First-principles data

We ran r2SCAN on KBH4 (space group P42/nmc) and found that its highest polar longitudinal optical phonon frequency is 2410 cm⁻¹.
When orthorhombic tantalum tungsten silicide Ta2WSi6 (space group #21) is calculated with r2SCAN, the product of resistivity and electron mean free path along the least favourable axis is 36.5 ×10⁻¹⁶ Ω m².
When cubic intermetallic ScAlRu2 (space group #225) is calculated with r2SCAN, the mass per unit volume is 7.694 g/cm^3, the average distance from each atom to its closest neighbor is 2.678 angstrom, the cell parameter a is 6.185 angstrom, the average distance from Sc to its 8 nearest neighbors is 2.678 angstrom and the average distance from Al to its 8 nearest neighbors is 2.678 angstrom.
We ran HSE06 on orthorhombic As2O10SrV2 (space group #19) and found that its maximum magnitude of the atomic-sphere moment μ(V) is 0.75 μ_B and its maximum magnitude of the atomic-sphere moment μ(O) is 0.11 μ_B.
When hexagonal intermetallic Hf3IrAu2Al3 (space group #189) (at 4 GPa) is calculated with MS0, the average volume per atom is 17.1 Å3/atom.
We ran r2SCAN on orthorhombic nickel platinum germanide NiPt3Ge2 (space group #72) and found that its imaginary part of the interband dielectric function at 3 eV is 14 and its imaginary part of the interband dielectric function at 5 eV is 9.2.
When Pd2Au3In (space group Fddd) is calculated with r2SCAN, the Pd 4d contribution to N(EF) in states per eV per Pd atom is 0.24, the Au 5d contribution to N(EF) in states per eV per Au atom is 0.094, the In 5s contribution to N(EF) in states per eV per In atom is 0.10 and the In 5p contribution to N(EF) in states per eV per In atom is 0.38.
We ran r2SCAN+rVV10 on Nb(110) on NaF(001) (rock salt structure) (remark: this method failed a lab check: a work of adhesion's change between two substrates) and found that its reversible work per unit area to separate the interface into two free surfaces is 0.41 J m-2, its adhesion energy Wad (capped at twice the metal's surface energy) is 0.41 J m-2 and its contact angle is 147 deg.
We ran r2SCAN+rVV10 on monoclinic GaSTe2Y4 (space group #10) and found that its magnitude of the S quadrupole coupling constant is 1.90 MHz and its position of the highest-frequency peak in the sulfur NQR spectrum is 0.978 MHz.
We ran r2SCAN on BaPt2CuGa4 (space group R-3m) and found that its magnitude of the Cu quadrupole coupling constant is 3.15 MHz and its position of the highest-frequency peak in the copper NQR spectrum is 1.58 MHz.
We ran r2SCAN on wurtzite-stannite Cu2MnSe4Si and found that its upper limit of the energy barrier to polarisation reversal is 191 meV/atom, its upper bound on the polar well depth is 191 meV/atom, its upper limit of the intrinsic coercive field is 61.8 MV/cm and its excess energy of the non-polar reference phase over the polar crystal is 191 meV/atom.
We ran r2SCAN+SOC on monoclinic BCsO11S3 (space group #14) and found that its VB spin splitting is 0.00 meV, its valence-band spin-splitting coefficient α is 0.00 eV Å, its conduction-band spin splitting Δc is 0.00 meV and its conduction-band spin-splitting coefficient α is 0.00 eV Å.
When double perovskite LuO6RuSr2 is calculated with r2SCAN, the mh* (∥ b) is 2.6 m_e and the hole effective mass along the a axis is 3.1 m_e.
When monoclinic manganese vanadium oxide MnV5O12 (space group #5) is calculated with r2SCAN+U (remark: without LO-TO splitting), the highest optical phonon frequency at Γ is 926 cm⁻¹.
When orthorhombic thallium manganese zirconium fluoride TlMnZrF7 (space group #63) is calculated with r2SCAN+U, the Vzz at the Tl nucleus is -6.79 ×10²¹ V/m², the EFG asymmetry parameter η at the Tl site is 0.69, the Vzz at the Mn nucleus is -1.47 ×10²¹ V/m², the EFG asymmetry parameter η at the Mn site is 0.05, the magnitude of the Mn quadrupole coupling constant is 11.7 MHz and the position of the highest-frequency peak in the manganese NQR spectrum is 3.52 MHz.
We ran r2SCAN on rhombohedral intermetallic Zr2PdZn16 (space group #160) and found that its CIELAB lightness is 76, its a* is 3, its CIELAB b* (+ yellow, − blue) is -1 and its C* is 4.
When orthorhombic beryllium hydride BeH2 (space group #72) is calculated with HSE06+D3, the average volume per atom is 9.3 Å3/atom.
When MnTcO4F (space group C2/m) is calculated with r2SCAN+U, the net magnetization is 0.00 μB/atom.
When rhombohedral gold indium silicide Au6In2Si (space group #166) is calculated with r2SCAN, the average partial charge on gold by Bader partitioning is -0.43 e, the average partial charge on indium by Bader partitioning is 0.79 e and the average partial charge on silicon by Bader partitioning is 1.01 e.
When a missing cesium atom in orthorhombic CsHO (space group #62) is calculated with r2SCAN with HSE06 band edges (remark: further charges may be stable), the (0/−) charge transition level above the VBM is 1.54 eV and the (0/−) charge transition level below the CBM is 3.89 eV.
We ran r2SCAN on rhombohedral intermetallic Ba2Mg6AgGa (space group #166) and found that its formation energy from the elements is -0.14 eV per atom.
We ran r2SCAN+rVV10 on monoclinic ordered VTe0.5Se1.5 (space group #6) and found that its formation energy from the elements is -0.77 eV per atom.
We ran r2SCAN on monoclinic AsBa2Ge2P3 (space group #5) and found that its average distance from P to its 2 nearest neighbors is 2.337 angstrom and its average distance from As to its 2 nearest neighbors is 2.442 angstrom.
We ran r2SCAN on orthorhombic ordered RuGa0.75Al0.25 (space group #47) and found that its theoretical Eg is 0.00 eV.
When tetragonal manganese protactinium molybdenum oxide MnPa2MoO8 (space group #119) is calculated with r2SCAN+U, the spontaneous magnetization is 0.25 T.
We ran HSE06 on monoclinic Ge3S2TeY6 (space group #12) and found that its theoretical Eg is 0.00 eV.
When tetragonal Ba8Cr4Ge2Hf5O20Sc2V2 (space group #123) (double counting: following, bands: pbesol, kelvin: 600) is calculated with PBEsol+DMFT at 600 K, the magnetic-ion PDOS normalized to the total DOS at the poorer DMFT gap edge (0 when the gap is absent or determined by a wide band) is 0.00 %.
We ran r2SCAN+U on trigonal FeLuO6Te (space group #163) and found that its average on-site plus induced spin moment μs per Fe is 5 μ_B.
When monoclinic palladium zirconium telluride PdZr2Te4 (space group #12) is calculated with HSE06, the theoretical band-gap energy (incl. SOC) is 0.00 eV.
We ran r2SCAN on tetragonal intermetallic Ti4TaMn5 (space group #123) and found that its Curie temperature is 685 K, its mean-field transition temperature TMF is 970 K and its θCW is 938 K.
When a sodium substitutional on calcium in orthorhombic Ca7Ge3H3Li (space group #62) (site 8d at 0.09 0.11 0.94, in the growth that favours it most) is calculated with r2SCAN with HSE06 band edges, the defect formation energy E^f for a mid-gap Fermi level is 0.24 eV.
When monoclinic Pt(NH3)4Cl2·4NH3 (space group #14) is calculated with r2SCAN shifted to the HSE06 gap+SOC, the long-wavelength refractive index is 1.60, the ε_inf is 2.56, the index of refraction at 589 nm is 1.62, the long-wavelength birefringence is 0.005, the birefringence at a wavelength of 589 nm is 0.004 and the Abbe value is 48.